DFT results

| Crystal | Space group | Case | Functional | Result |
|---|---|---|---|---|
| Hg₄MgSe₄Te | Imm2 | - | PBEsol | lowest ω_opt(Γ) (< 0 if imaginary) 17.40 cm⁻¹ |
| CaPdAuP₂ | I4̄m2 | - | PBEsol | lowest ω_opt(Γ) (< 0 if imaginary) 43.74 cm⁻¹; basal-plane resistivity due to electron-phonon scattering at room temperature 40.63 micro-ohm cm; ρc (phonon-limited, 300 K) 24.81 micro-ohm cm; λep 0.560; electronic MFP λe (T = 300 K) 5.845 nm |
| RbLiCdO₂ | C2/m | +2% biaxial strain in the (001) plane | PBEsol | lowest ω_opt(Γ) (< 0 if imaginary) 50.90 cm⁻¹; mean electronic dielectric constant ε∞ 3.968; directionally averaged long-wavelength refractive index 1.992 |
| WRh | Pmma | +2.4% biaxial strain in the (010) plane | HSE06 | lowest ω_opt(Γ) (< 0 if imaginary) 50.88 cm⁻¹ |